At the r2SCAN level, In$_{15}$SnO$_{24}$ in R$\bar{3}$, no. 148 shows an energy above the convex hull of 3 meV atom⁻¹, an E$_{coh}$ of 4.52 eV per atom, a density of states at the Fermi level of 0.03 per eV per atom, a band value of the electronic specific heat coefficient of 3.2 mJ/(mol K²), a ρ$_{calc}$ of 7.01 g cm⁻³ and a formation enthalpy with spin-orbit coupling of -1.834 eV per atom.
According to r2SCAN, CaAs$_2$ in Pnma, no. 62 has an energy above the convex hull of 21 meV atom⁻¹, an E$_{coh}$ of 3.47 eV per atom, a density of states at the Fermi level of 0.07 per eV per atom, a band value of the electronic specific heat coefficient of 0.51 mJ/(mol K²) and a ρ$_{calc}$ of 4.54 g cm⁻³.
According to r2SCAN, L12 YAl$_3$ in Pm$\bar{3}$m, no. 221 has an energy above the convex hull of 29 meV atom⁻¹, an E$_{coh}$ of 4.16 eV per atom, a density of states at the Fermi level of 0.27 per eV per atom, a band value of the electronic specific heat coefficient of 2.60 mJ/(mol K²) and a ρ$_{calc}$ of 3.69 g cm⁻³. As measured, YAl3 (hexagonal, high-temperature) has a density of 3.6 g/cm³.
At the r2SCAN level, Cu$_3$ZrS$_4$ in Amm2, no. 38 shows an energy above the convex hull of 35 meV atom⁻¹, an E$_{coh}$ of 4.46 eV per atom, a density of states at the Fermi level of 0.52 per eV per atom, a band value of the electronic specific heat coefficient of 9.68 mJ/(mol K²) and a ρ$_{calc}$ of 4.72 g cm⁻³.
According to r2SCAN, Sc$_2$AgAu in P4/mmm, no. 123 has an energy above the convex hull of 23 meV atom⁻¹, an E$_{coh}$ of 4.16 eV per atom, a density of states at the Fermi level of 0.65 per eV per atom, a band value of the electronic specific heat coefficient of 6.12 mJ/(mol K²), a ρ$_{calc}$ of 8.35 g cm⁻³ and a formation enthalpy with spin-orbit coupling of -0.590 eV per atom.
According to r2SCAN, HfNiCu in Cmcm has an energy above the convex hull of 0.0 meV atom⁻¹, an E$_{coh}$ of 5.35 eV per atom, a density of states at the Fermi level of 0.46 per eV per atom, a band value of the electronic specific heat coefficient of 3.27 mJ/(mol K²), a ρ$_{calc}$ of 11.58 g cm⁻³ and a formation enthalpy with spin-orbit coupling of -0.379 eV per atom.
According to r2SCAN, LaPt$_3$Ge in P4mm, no. 99 has an energy above the convex hull of 0.0 meV atom⁻¹, an E$_{coh}$ of 5.99 eV per atom, a density of states at the Fermi level of 0.62 per eV per atom, a band value of the electronic specific heat coefficient of 7.25 mJ/(mol K²), a ρ$_{calc}$ of 13.67 g cm⁻³ and a formation enthalpy with spin-orbit coupling of -0.981 eV per atom.
At the r2SCAN level, La3Rh4P4 in Immm shows an energy above the convex hull of 16 meV atom⁻¹, an E$_{coh}$ of 5.62 eV per atom, a density of states at the Fermi level of 0.38 per eV per atom, a band value of the electronic specific heat coefficient of 9.9 mJ/(mol K²) and a ρ$_{calc}$ of 7.72 g cm⁻³.
According to r2SCAN, Fe$_7$GaN$_2$ in Fm$\bar{3}$m, no. 225 has an energy above the convex hull of 123 meV atom⁻¹, an E$_{coh}$ of 4.57 eV per atom, a density of states at the Fermi level of 0.62 per eV per atom, a band value of the electronic specific heat coefficient of 14.6 mJ/(mol K²) and a ρ$_{calc}$ of 7.42 g cm⁻³.
According to r2SCAN, LiRh$_3$Cd$_4$ in I4/mmm, no. 139 has an energy above the convex hull of 0.0 meV atom⁻¹, an E$_{coh}$ of 3.01 eV per atom, a density of states at the Fermi level of 0.33 per eV per atom, a band value of the electronic specific heat coefficient of 6.32 mJ/(mol K²) and a ρ$_{calc}$ of 9.73 g cm⁻³.
According to r2SCAN+rVV10, Ba$_2$In$_2$SnBi$_4$ in C2/m, no. 12 has an energy above the convex hull of 43 meV atom⁻¹, an E$_{coh}$ of 3.13 eV per atom, a density of states at the Fermi level of 0.41 per eV per atom, a band value of the electronic specific heat coefficient of 8.64 mJ/(mol K²), a ρ$_{calc}$ of 7.87 g cm⁻³ and a formation enthalpy with spin-orbit coupling of -0.522 eV per atom.
According to r2SCAN+rVV10, Sr$_3$Mg$_2$Bi$_4$ in C2/m, no. 12 has an energy above the convex hull of 25 meV atom⁻¹, an E$_{coh}$ of 3.03 eV per atom, a density of states at the Fermi level of 0.17 per eV per atom, a band value of the electronic specific heat coefficient of 3.69 mJ/(mol K²), a ρ$_{calc}$ of 6.35 g cm⁻³ and a formation enthalpy with spin-orbit coupling of -0.837 eV per atom.
According to r2SCAN, Hf$_2$NbC$_3$ in Immm, no. 71 has an energy above the convex hull of 2 meV atom⁻¹, an E$_{coh}$ of 7.95 eV per atom, a density of states at the Fermi level of 0.25 per eV per atom, a band value of the electronic specific heat coefficient of 3.48 mJ/(mol K²), a ρ$_{calc}$ of 11.18 g cm⁻³ and a formation enthalpy with spin-orbit coupling of -0.951 eV per atom.
According to r2SCAN, ZrCo2Zn in P4/mmm has an energy above the convex hull of 126 meV atom⁻¹, an E$_{coh}$ of 4.29 eV per atom, a density of states at the Fermi level of 0.08 per eV per atom, a band value of the electronic specific heat coefficient of 0.76 mJ/(mol K²) and a ρ$_{calc}$ of 8.26 g cm⁻³.
At the r2SCAN level, Y$_5$Ir$_4$Ag in P4/mmm, no. 123 shows an energy above the convex hull of 6 meV atom⁻¹, an E$_{coh}$ of 5.98 eV per atom, a density of states at the Fermi level of 0.32 per eV per atom, a band value of the electronic specific heat coefficient of 7.5 mJ/(mol K²), a ρ$_{calc}$ of 10.58 g cm⁻³ and a formation enthalpy with spin-orbit coupling of -0.760 eV per atom.
At the r2SCAN level, FeCuSb in C2/m, no. 12 shows an energy above the convex hull of 113 meV atom⁻¹, an E$_{coh}$ of 3.59 eV per atom, a density of states at the Fermi level of 0.45 per eV per atom, a band value of the electronic specific heat coefficient of 3.15 mJ/(mol K²), a ρ$_{calc}$ of 8.08 g cm⁻³ and a formation enthalpy with spin-orbit coupling of 0.115 eV per atom.